Calculated properties

## Cu2HgSiTe3S (space group Cm)
vdW-DF2 results
unit cell volume (Z = 2): 468.9 Å³
volume per atom: 29.30 Å³

## K6PAs (space group P-6m2)
PBE+D3(BJ) results
volume of the unit cell (8 atoms): 280.2 Å³

## LaRuP (space group I41md)
r²SCAN results
volume of the conventional unit cell: 246.7 Å³
number of atoms in the cell: 12

## Ti8CN (space group Fm-3m)
BLYP results
unit cell volume (Z = 4): 608.6 Å³

## YBr (space group P-3m1)
r²SCAN+D3(BJ) results
unit cell volume: 122.3 Å³
number of atoms in the cell: 4

## Ag2FeSnS4 (space group Fmm2)
GGA-PBEsol results
unit cell volume (Z = 4): 698.0 Å³
volume per atom: 21.81 Å³

## Rb2PbTe2 (space group Ibam)
GGA-PBEsol results
unit-cell volume: 909.2 Å³
number of formula units Z: 4
volume per atom: 45.46 Å³

## CaMgIn4O8 (space group Pm)
SevenNet-0+D3(BJ) (machine-learned potential) results
remark: doubtful: it relaxed to a cell whose proportions differ from the given one's by over 8%
unit cell volume (14 atoms): 193.8 Å³